Computed values

[DFT (r2SCAN)] potassium zirconium tantalum oxide (K2ZrTaO6) [Fm-3m, no. 225]: ΔH_f = -2.80 eV per atom
[DFT (r2SCAN)] intermetallic La6YMg5 [Cmmm, no. 65]: electric field gradient V_zz at Y = -1.64 ×10²¹ V/m², asymmetry parameter of the electric field gradient at Y = 0.32
[DFT (r2SCAN)] Mg2AlSi2 [P-1]: color coordinate L* = 79, CIE a* = 0.00, CIE 1976 b* coordinate = -5, C* = 5
[r2SCAN and HSE06] zinc manganese gallium sulfide (ZnMnGa4S8) [C2, no. 5]: C44 = 40.3 GPa, C55 = 17.9 GPa, C66 = 40.6 GPa, C15 = 1.7 GPa, C25 = 0.1 GPa, C35 = -1.7 GPa
[r2SCAN with HSE06 band edges] crystalline PtZn/a-HfO2 gate stack, with 4.5 O/nm² at the interface (remark: a learned potential made the glass; doubtful): Schottky barrier height for holes = 2.652 eV
[hybrid DFT (HSE06)] bismuth sulfide [P31c, no. 159], ε_biax = -0.8% in the (0001) plane: theoretical E_g (direct) = 1.774 eV, total energy per atom referenced to zero strain = 0.661 meV/atom, mean in-plane stress σ_∥ (positive = tensile) = -0.434 GPa; vs experimental value: Bi2S3 (Pnma): smallest direct gap 1.7 eV (electrodeposited film)
[DFT (r2SCAN)] Zn2YGdAs2O2 [P4mm, no. 99]: energy above the convex hull = 1 meV/atom, crystal binding energy relative to isolated atoms = 4.83 eV per atom, theoretical density = 6.67 g cm⁻³
[DFT-LDA] cesium ytterbium chloride (Cs2YbCl4) [I4/mmm, no. 139], under an applied pressure of 4.5 GPa: lowest zone-centre optic mode frequency (negative when imaginary) = 49.12 cm-1
[DFT (r2SCAN)] erbium protactinium vanadium oxide (ErPaV2O8) [I-4, no. 82]: average electron effective mass = 9.70 mₑ
[r2SCAN+U] CrCa2SbO6 [P21/m, no. 11], 300 K: lattice contribution to the thermal conductivity parallel to a = 6.4 W/mK, κ_L along b = 7.8 W/mK, lattice part of the thermal conductivity along c = 6.7 W/mK
[r2SCAN+rVV10] Ti3AlC2(0001) on InGaSb2(100) [zincblende (110)] (remark: this method failed a lab check: work of separation): interface separation energy = 2.65 J m-2
[DFT (r2SCAN)] lanthanum bismuth aluminum oxide (LaBiAl2O6) [Imm2, no. 44]: P_s = 51.8 μC cm⁻², upper bound on the polarization switching barrier = 27.2 meV/atom, polar well depth ΔE per atom (upper bound) = 27.2 meV/atom, ideal polarisation reversal field (upper limit) = 12.1 MV/cm, total-energy difference E(nonpolar reference) − E(polar) = 27.2 meV/atom
[DFT (r2SCAN)] manganese niobium oxide (Mn2Nb20O17) [I4/mmm, no. 139] (remark: the magnetic order is undecided): largest local moment = 3.37 μ_B, saturation magnetic polarisation J_s = 0.00 T, unsigned degree of spin polarisation at E_F = 0.00 %, energy change from FM to the most stable non-FM ordering = -2 meV per magnetic atom
[hybrid DFT (HSE06)] magnesium zinc sulfide (MgZnS2) [I-42d, no. 122], +2% [110] uniaxial strain: theoretical E_g (direct) = 3.806 eV, total energy per atom referenced to zero strain = 1.819 meV/atom, σ_uniaxial (tensile > 0) = 1.361 GPa
[PBEsol+SOC] intermetallic NiCuAuZn [Pmmm, no. 47]: a-axis resistivity at room temperature = 4.6 μΩ cm, 300 K resistivity in the b direction = 5.5 μΩ cm, ρ (I ∥ c) at room temperature = 11 μΩ cm
[r2SCAN+rVV10] K4As3 [Cmcm]: net magnetic moment μ = 0.00 μB per atom
[r2SCAN+rVV10] P4/nmm LaOF(101) on R3m InSe(0001): interface separation energy = 0.378 J m-2, shortest interfacial contact distance = 3.38 angstrom, interface dipole potential = 0.147 eV
[r2SCAN+rVV10 shifted to the HSE06 gap] Sr3AsN [Pnma, no. 62]: long-wavelength refractive index = 2.58, ion-clamped dielectric constant = 6.63, refractive index at 589 nm = 2.91, long-wavelength Δn = 0.029, birefringence at 589 nm = 0.056, photon energy at which the direct absorption coefficient reaches 1 μm⁻¹ = 1.76 eV
[r2SCAN+rVV10] PaTl2Sb2S6 [C2/m, no. 12]: theoretical direct band gap = 0.41 eV, theoretical band gap including spin-orbit coupling = 0.17 eV
[DFT (r2SCAN)] Ag3W/a-ZrO2 gate stack (remark: a learned potential made the glass): work function of the metal surface exposed by separating the interface = 4.101 eV, unrelaxed work of adhesion = 0.850 J m-2
[hybrid DFT (HSE06)] Cs2NaIrF6 [Fm-3m]: theoretical E_g = 4.46 eV
[r2SCAN+rVV10] Sr2Cs3Br4Cl3 [Imm2, no. 44]: average Bader charge of Cs = 0.88 e, average Bader charge of Sr = 1.58 e, average Bader charge of Br = -0.82 e, average Bader charge of Cl = -0.84 e
[DFT (r2SCAN)] intermetallic TiFeRhAl [F-43m, no. 216], 300 K: lattice contribution to the thermal conductivity = 36 W/mK, k_L (no isotope scattering) = 39 W/mK, lattice thermal conductivity κ_L for 100 nm grains = 21 W/mK, phonon thermal diffusivity = 13 mm²/s, C_V/V = 2.80 MJ/(m³ K), specific-heat-weighted anharmonic phonon linewidth in percent of frequency = 0.22
[r2SCAN+rVV10] Cu2Cd0.2Zn0.8GeTe4 [I-42m], random alloy: avg. NN spacing (Cd–Te) = 2.81 angstrom, avg. NN spacing (Zn–Te) = 2.66 angstrom